DFT results

Within HSE06, ScAl4N5 in Immm, No. 71 is found to have a volume of the unit cell of 177.9 Å³, a number of formula units Z of 2 and a volume per atom of 8.895 Å³. Ge in P43212, No. 96 was studied in LDA, where its volume of the unit cell equals 237.8 Å³ and its number of atoms in the cell equals 12. Within r2SCAN, BeHgGe2As4 in I-42m, No. 121 is found to have a volume of the unit cell (Z = 2) of 357.4 Å³. Within PBEsol, NbPt5 in P2/m is found to have a volume of the unit cell of 91.73 Å³ and a number of atoms in the cell of 6. Within PBE, CsMnF4 in I4/mcm, No. 140 is found to have a volume of the unit cell (Z = 4) of 512.2 Å³ and a volume per atom of 21.34 Å³. PbSi4C7 in P-6, No. 174 was studied in LDA, where its volume of the unit cell equals 159.7 Å³, its number of formula units Z equals 1 and its volume per atom equals 13.31 Å³. Within r2SCAN, CsZnP3O9 in R3 is found to have a volume of the unit cell (hexagonal axes) of 686.3 Å³, a number of formula units Z of 3 and a volume per atom of 16.34 Å³. Au3Al3SeS5 in Cm, No. 8 was studied in r²SCAN+SOC, where its volume of the unit cell equals 477.7 Å³ and its number of atoms in the cell equals 24. Within PBEsol, Mg2PSb3 in Cmc21, No. 36 is found to have a volume of the unit cell of 733.3 Å³, a number of formula units Z of 4 and a volume per atom of 30.55 Å³. SrYAuTeSe2 in Cmcm, No. 63 was studied in r²SCAN+rVV10, where its volume of the unit cell (Z = 4) equals 656.9 Å³. Ba4Zn3AgGe4 in I-42m was studied in BEEF-vdW, where its volume of the unit cell equals 672.5 Å³ and its number of atoms in the cell equals 24. Within PET-OMat-S (machine-learned potential), Nd2ZnVO6 in P4/mmm is found to have a volume of the unit cell (Z = 1) of 120.7 Å³. CaZn5 in P6/mmm, No. 191 was studied in optB88-vdW, where its volume of the unit cell (Z = 1) equals 101.2 Å³. ZrTi6C2N5 in Cm, No. 8 was studied in GFN1-xTB (tight binding), where its volume of the unit cell equals 266.7 Å³ and its number of atoms in the cell equals 28. KHfO3 in C2/m, No. 12 was studied in PBEsol, where its volume of the unit cell (Z = 4) equals 280.8 Å³. Zn2CdGa2GeO8 in Cm was studied in PBE, where its volume of the unit cell (Z = 2) equals 327.9 Å³.